Computed values

Formula & Symmetry & System & Method & Result & observed \\
\hline
MgVCo2 & P4/mmm, No. 123 & - & r2SCAN meta-GGA & energy above hull 34 meV/atom; cohesive energy 4.00 eV/atom; states at Fermi level 0.39 per eV per atom; unenhanced Sommerfeld coefficient 3.64 mJ/(mol K²); density 6.16 g/cm³ & - \\
vanadium sesquioxide (V2O3) & Iba2, No. 45 & - & r2SCAN+U & isochoric heat capacity (50 K) 5.5 J/(mol K); isochoric heat capacity (100 K) 25.5 J/(mol K); isochoric heat capacity (200 K) 68.5 J/(mol K); isochoric heat capacity (298 K) 92.5 J/(mol K); isochoric heat capacity (600 K) 115.0 J/(mol K); isochoric heat capacity (1000 K) 121.0 J/(mol K) & V2O3 (R-3c): heat capacity 103.3 J/(mol K) (298 K) \\
SrPd(PO4)2 & C2/c, No. 15 & - & r2SCAN meta-GGA & isochoric heat capacity (50 K) 30 J/(mol K); isochoric heat capacity (100 K) 80 J/(mol K); isochoric heat capacity (200 K) 152 J/(mol K); isochoric heat capacity (298 K) 198 J/(mol K); isochoric heat capacity (600 K) 260 J/(mol K); isochoric heat capacity (1000 K) 283 J/(mol K) & - \\
La4Ir2Pd & C2/m, No. 12 & - & r2SCAN meta-GGA & energy above hull 20 meV/atom; cohesive energy 5.63 eV/atom; states at Fermi level 0.81 per eV per atom; unenhanced Sommerfeld coefficient 13.44 mJ/(mol K²); density 8.42 g/cm³; formation energy with spin-orbit coupling -0.734 eV/atom & - \\
rock-salt titanium carbide (TiC) & Fm-3m, No. 225 & -0.5% uniaxial strain parallel to [110] & PBEsol+DMFT & electronic heat capacity coefficient γ 0.686 mJ/(mol K²) & unstrained TiC (B1 (NaCl type), Fm-3m): Sommerfeld coefficient 0.51 mJ/(mol K²) \\
orthorhombic perovskite yttrium scandate (YScO3) & - & - & r2SCAN, harmonic, at constant volume & harmonic heat capacity at 298 K by r2SCAN 98.0 J/(mol K) & - \\
Ir5CuZn6 & Cmmm, No. 65 & - & r2SCAN meta-GGA & energy above hull 40 meV/atom; cohesive energy 4.23 eV/atom; states at Fermi level 0.49 per eV per atom; unenhanced Sommerfeld coefficient 13.9 mJ/(mol K²); density 14.65 g/cm³; formation energy with spin-orbit coupling -0.181 eV/atom & - \\
CaLaCuGa & F-43m, No. 216 & - & r2SCAN meta-GGA & energy above hull 70 meV/atom; cohesive energy 3.53 eV/atom; states at Fermi level 0.73 per eV per atom; unenhanced Sommerfeld coefficient 6.92 mJ/(mol K²); density 5.28 g/cm³ & - \\